We ran r²SCAN on VCoIrZn (F-43m) and found that its energy above hull is 0.0 meV/atom, its cohesive energy is 4.85 eV/atom, its states at Fermi level is 0.40 per eV per atom, its unenhanced Sommerfeld coefficient is 3.80 mJ/(mol K²), its density is 11.9 g/cm³ and its formation energy with spin-orbit coupling is -0.343 eV/atom.